Simulation summary

Sn3S2Se [Fmmm] by r2SCAN+rVV10 → unit cell volume (Z = 4) 600.6 Å³
BaNiO2 [P3121] by HSE06 → unit cell volume 198.9 Å³, number of atoms in the cell 12
Ti4Pt2Si3Ge [Amm2] by r2SCAN → unit cell volume 298.9 Å³, number of formula units Z 2
AgHg2AuO4 [P-1] by vdW-DF3-opt2 → unit cell volume 121.5 Å³, number of atoms in the cell 8, volume per atom 15.19 Å³
fluorite-type PtSn2 by MACE-MPA-0 (machine-learned potential) → unit cell volume (Z = 4) 282.3 Å³, volume per atom 23.52 Å³
Cd3Zn2STe4 [Cm] by HISS → unit cell volume 600.3 Å³, number of formula units Z 2, volume per atom 30.01 Å³
Sr3NiSi2O8 [C2/c] by PBE+U → unit cell volume 734.7 Å³, number of atoms in the cell 56
Si2CGe [I-42d] by r2SCAN → unit cell volume 238.3 Å³, number of formula units Z 4
CaAu [Cmcm] by PBE → unit cell volume (8 atoms) 206.6 Å³
PdNiSn2 [P4/mmm] by PET-OMat-S (machine-learned potential) → unit cell volume 70.89 Å³, number of atoms in the cell 4
BaZrTe6 [Amm2] by PBE+D3(BJ) → unit cell volume (16 atoms) 484.8 Å³, volume per atom 30.30 Å³
Na2SrSe2 [P-3m1] by PBEsol → unit cell volume (Z = 1) 135.2 Å³, volume per atom 27.05 Å³
W2MoSnS8 [P-6m2] by GFN1-xTB (tight binding) (remark: doubtful: it relaxed to a cell whose proportions differ from the given one's by over 8%) → unit cell volume 205.0 Å³, number of atoms in the cell 12
RaSn2O5 [Cmce] by HSE06 → unit cell volume 961.3 Å³, number of formula units Z 8
Rb2ScCl5 [P4/mmm] by WC → unit cell volume 256.7 Å³, number of atoms in the cell 8
CsSrTaO4 [P21/m] by r2SCAN → unit cell volume (Z = 2) 314.6 Å³
Zr2Ge [I4/mcm] by r2SCAN → unit cell volume (Z = 4) 240.5 Å³
ThUC2 [R-3m] by r2SCAN → unit cell volume (hexagonal axes) 201.8 Å³, number of formula units Z 3
β-MgCl2 [P-3m1] by PBE+D3(BJ) → unit cell volume 66.21 Å³, number of formula units Z 1
Ga5P2As3 [Imm2] by OFR2 → unit cell volume 427.9 Å³, number of formula units Z 2
HfZrNb2O8 [P2/m] by PET-OMat-S (machine-learned potential) → unit cell volume 130.3 Å³, number of formula units Z 1, volume per atom 10.86 Å³
K3DyY2Se6 [C2/m] by r2SCAN+rVV10 → unit cell volume (24 atoms) 683.8 Å³, volume per atom 28.49 Å³
NaAcS2 [R-3m] by HSE06 → unit cell volume (hexagonal axes) 329.0 Å³, number of formula units Z 3
Ge6H12N3OP [R3m] by HSE06+D3 → unit cell volume (hexagonal axes, 69 atoms) 963.2 Å³, volume per atom 13.96 Å³
ErLi2Au3 [P4/mmm] by r2SCAN (remark: not the ground state) → unit cell volume (Z = 1) 107.1 Å³
RbTl2HoCl6 [R3] by r2SCAN+rVV10 → unit cell volume (hexagonal axes, Z = 3) 966.3 Å³
NbNiRhZn [F-43m] by r2SCAN → unit cell volume 223.8 Å³, number of atoms in the cell 16
In4TeN3 [Pm-3m] by r2SCAN → unit cell volume 141.5 Å³, number of formula units Z 1
Mg8AuZn2 [Immm] by r2SCAN → unit cell volume 429.0 Å³, number of formula units Z 2
elpasolite Rb2KScF6 [Fm-3m] by PET-OMat-S (machine-learned potential) → unit cell volume 773.1 Å³, number of formula units Z 4, volume per atom 19.33 Å³
Cu3MnS4 [P-43m] by r2SCAN → unit cell volume 157.5 Å³, number of formula units Z 1
Li2Gd2FeGa8 [I4/mmm] by PBE+U → unit cell volume 471.1 Å³, number of atoms in the cell 26